Computed values

Task: estimate the ensemble Monte Carlo (on r²SCAN's valleys corrected by HSE06) result for Cs₂SiS₃ (C2/m).
Answer: electron mobility along the field by Monte Carlo 12 cm²/(V s), mean energy of electrons at 100 kV/cm 0.045 eV, mean velocity of electrons over their first 50 nm at 100 kV/cm 0.111 10⁷ cm/s and drift velocity of electrons at 100 kV/cm 0.11 10⁷ cm/s